Calculated properties

crystal & symmetry & system & method & result \\
\hline
Cs2GeCl5Br & I4mm & -0.8% uniaxial strain along [110] & DFT-PBEsol & lowest optical phonon at the zone centre (negative if imaginary) 44.70 cm⁻¹ \\
Cs2ZnO2 & Ibam & - & DFT-PBEsol & lowest optical phonon at the zone centre (negative if imaginary) 32.03 cm⁻¹; mean electronic relative permittivity 3.935; long-wavelength refractive index (mean over directions) 1.984 \\